Calculated properties

According to r2SCAN, HfZrTi2O8 (P2) has a unit cell volume (12 atoms) of 153.3 Å³.

At the r2SCAN level, TlPaO3 (Pm-3m) shows a unit cell volume (5 atoms) of 83.90 Å³.

At the r2SCAN level, Pt2AuIn4 (R-3m) shows a unit cell volume (hexagonal axes) of 456.3 Å³ and a number of atoms in the cell of 21.

According to r2SCAN, B3NO6 (P1) has a unit cell volume of 679.6 Å³ and a number of formula units Z of 4.